Computed values

Crystal & Space group & Theory & Result \\
\hline
SrTeS3 & P21/m & r2SCAN+rVV10 shifted to the HSE06 gap & refractive index at 589 nm nearly normal to the ab plane 3.35; RI at 589 nm (vibration direction 10° from a) 4.12; refractive index at 589 nm for light polarized along b 4.91 \\
ScNaCl$_4$ & C2/c & r2SCAN+rVV10 shifted to the HSE06 gap & n (λ = 589 nm, E at 58° to c) 1.75; refractive index at 589 nm for light polarized along b 1.78; RI at 589 nm (vibration direction 25° from a) 1.79 \\
YGd$_3$O$_6$ & Cmc2$_1$ & r2SCAN shifted to the HSE06 gap & refractive index along the a axis at 589 nm 2.02; refractive index at 589 nm for light polarized along b 2.02; refractive index along the c axis at 589 nm 2.06 \\
CrCaCs$_2$I$_6$ & C2/m & r2SCAN+U+rVV10 shifted to the HSE06 gap & n (λ = 589 nm, E at 30° to c) 1.92; refractive index at 589 nm for light polarized along b 1.97; RI at 589 nm (vibration direction 26° from a) 2.00 \\
C$_9$H$_{15}$N$_3$O & P-1 & r2SCAN+rVV10 shifted to the HSE06 gap & n (λ = 589 nm, E at 19° to c) 1.57; RI at 589 nm (vibration direction 43° from a) 1.72; index of refraction at 37° to the b-axis for a wavelength of 589 nm 1.89 \\
LaCeSiCl2 & P3m1, trigonal & r2SCAN+rVV10 shifted to the HSE06 gap & index of refraction at 589 nm for light polarized perpendicular to the c-axis 2.48; refractive index along the c axis at 589 nm 3.35 \\
BiAs$_3$Se$_6$ & P2$_1$/m & r2SCAN+rVV10 shifted to the HSE06 gap & refractive index along the c axis at 589 nm 4.14; refractive index along a* (λ = 589 nm) 5.27; refractive index at 589 nm for light polarized along b 5.64 \\
DyPrLi$_2$O$_2$Se$_2$ & P4mm & r2SCAN shifted to the HSE06 gap & index of refraction at 589 nm for light polarized perpendicular to the c-axis 2.37; refractive index along the c axis at 589 nm 2.27 \\
Li$_6$Ac$_2$O$_7$ & P-1 & r2SCAN shifted to the HSE06 gap & RI at 589 nm (vibration direction 33° from a) 1.80; n (λ = 589 nm, E at 14° to c) 1.83; index of refraction at 9° to the b-axis for a wavelength of 589 nm 1.85 \\
M'-gadolinium orthotantalate & - & r2SCAN shifted to the HSE06 gap & n (λ = 589 nm, E at 15° to c) 2.04; refractive index at 589 nm for light polarized along b 2.06; RI at 589 nm (vibration direction 21° from a) 2.16 \\
PaTlGeO$_5$ & C2/c & r2SCAN shifted to the HSE06 gap & RI at 589 nm (vibration direction 7° from a) 1.99; refractive index at 589 nm for light polarized along b 2.02; refractive index at 589 nm nearly normal to the ab plane 2.02 \\
C$_{20}$H$_{28}$CuN$_{10}$O$_8$ & P-1 & r2SCAN+rVV10 shifted to the HSE06 gap & RI at 589 nm (vibration direction 27° from a) 1.60; refractive index at 589 nm nearly normal to the ab plane 1.66; index of refraction at 4° to the b-axis for a wavelength of 589 nm 1.73 \\
WCsO$_2$F$_3$ & Imma & r2SCAN shifted to the HSE06 gap & refractive index along the a axis at 589 nm 1.77; refractive index at 589 nm for light polarized along b 1.57; refractive index along the c axis at 589 nm 1.66 \\
V$_2$CdBaO$_7$ & Pnma & r2SCAN shifted to the HSE06 gap & refractive index along the a axis at 589 nm 2.05; refractive index at 589 nm for light polarized along b 2.06; refractive index along the c axis at 589 nm 2.01 \\
C$_{30}$H$_{26}$MnN$_4$O$_4$S$_2$ & P-1 & r2SCAN+rVV10 shifted to the HSE06 gap & index of refraction at 41° to the b-axis for a wavelength of 589 nm 1.73; RI at 589 nm (vibration direction 35° from a) 1.90; n (λ = 589 nm, E at 43° to c) 2.17 \\
PbNp2O8 & C2/m & r2SCAN shifted to the HSE06 gap & RI at 589 nm (vibration direction 23° from a) 2.39; n (λ = 589 nm, E at 35° to c) 2.55; refractive index at 589 nm for light polarized along b 3.20 \\
HfGa$_2$Ba$_3$O$_8$ & P-3m1 & r2SCAN shifted to the HSE06 gap & index of refraction at 589 nm for light polarized perpendicular to the c-axis 1.91; refractive index along the c axis at 589 nm 1.98 \\
TbNaSi$_2$O$_6$ & P-1 & r2SCAN shifted to the HSE06 gap & index of refraction at 35° to the b-axis for a wavelength of 589 nm 1.59; n (λ = 589 nm, E at 7° to c) 1.60; refractive index at 589 nm nearly parallel to a* 1.61 \\
Cs2InI5 & I4mm & r2SCAN shifted to the HSE06 gap with spin–orbit coupling & index of refraction at 589 nm for light polarized perpendicular to the c-axis 2.12; refractive index along the c axis at 589 nm 1.97 \\
CaAuO2 & C2/m & r2SCAN shifted to the HSE06 gap & n (λ = 589 nm, E at 32° to c) 2.30; RI at 589 nm (vibration direction 32° from a) 3.01; refractive index at 589 nm for light polarized along b 3.41 \\
YLa$_2$Cs$_3$Te$_6$ & C2/m & r2SCAN+rVV10 shifted to the HSE06 gap & refractive index at 589 nm normal to the ab plane 2.56; refractive index at 589 nm for light polarized along b 2.75; refractive index along the a axis at 589 nm 2.76 \\
In$_2$BiLaSe$_4$ & P2/m & r2SCAN+rVV10 shifted to the HSE06 gap & refractive index along the c axis at 589 nm 4.63; refractive index along a* (λ = 589 nm) 4.69; refractive index at 589 nm for light polarized along b 4.82 \\
Mg2FeI6 & C2/m & r2SCAN+U+rVV10 shifted to the HSE06 gap & n (λ = 589 nm, E at 4° to c) 2.13; refractive index at 589 nm nearly parallel to a* 2.18; refractive index at 589 nm for light polarized along b 2.20 \\
Rb$_4$Ge$_3$B$_6$O$_{17}$ & Cc & r2SCAN shifted to the HSE06 gap & refractive index at 589 nm nearly normal to the ab plane 1.59; refractive index at 589 nm for light polarized along b 1.61; RI at 589 nm (vibration direction 6° from a) 1.61 \\
C$_{13}$H$_{10}$ClN$_3$OS & P-1 & r2SCAN+rVV10 shifted to the HSE06 gap & refractive index at 589 nm nearly normal to the ab plane 1.76; RI at 589 nm (vibration direction 56° from a) 1.91; index of refraction at 33° to the b-axis for a wavelength of 589 nm 2.02 \\
Mo$_2$KO$_2$Cl$_7$ & C2/c & r2SCAN+U+rVV10 shifted to the HSE06 gap & refractive index along the a axis at 589 nm 1.93; refractive index at 589 nm for light polarized along b 2.00; refractive index at 589 nm normal to the ab plane 2.05 \\
MgNa$_2$GeSe$_4$ & I-42m & r2SCAN shifted to the HSE06 gap & index of refraction at 589 nm for light polarized perpendicular to the c-axis 2.43; refractive index along the c axis at 589 nm 2.58 \\
PaOSeI & R3m & r2SCAN+rVV10 shifted to the HSE06 gap & index of refraction at 589 nm for light polarized perpendicular to the c-axis 3.65; refractive index along the c axis at 589 nm 3.74 \\
PrC6N9 & Cmcm, orthorhombic & r2SCAN shifted to the HSE06 gap & refractive index along the a axis at 589 nm 2.21; refractive index at 589 nm for light polarized along b 1.58; refractive index along the c axis at 589 nm 1.62 \\
HfCaNa$_2$Se$_4$ & P2/m & r2SCAN shifted to the HSE06 gap & n (λ = 589 nm, E at 41° to c) 2.49; refractive index at 589 nm for light polarized along b 2.76; RI at 589 nm (vibration direction 23° from a) 2.77 \\
molybdenum dioxydibromide (MoO$_2$Br$_2$) & Pmm2 & r2SCAN+rVV10 shifted to the HSE06 gap & refractive index along the a axis at 589 nm 6.40; refractive index at 589 nm for light polarized along b 1.92; refractive index along the c axis at 589 nm 2.30 \\
barium hafnium sulfide (BaHfS$_3$) & R-3 & r2SCAN+rVV10 shifted to the HSE06 gap & index of refraction at 589 nm for light polarized perpendicular to the c-axis 2.54; refractive index along the c axis at 589 nm 2.56 \\